a learned potential, quasi-harmonic to first order, on a structure that the potential relaxed and DFT didn't run on SrIr2O4 in Pnma finished: orientationally averaged coefficient of linear thermal expansion α at 300 K from a machine-learned interatomic potential = 5.9 10⁻⁶/K, average linear CTE (300–1000 K, MLIP) = 7.3 10⁻⁶/K, MLIP-predicted mode-averaged Gruneisen parameter at T = 300 K = 1.32, αV KT (300 K, ML potential) = 3.55 MPa/K, axial thermal expansivity along a at T = 300 K using a machine-learned force field = 10.7 10⁻⁶/K, linear thermal expansivity parallel to b at T = 300 K (machine-learned force field) = 2.9 10⁻⁶/K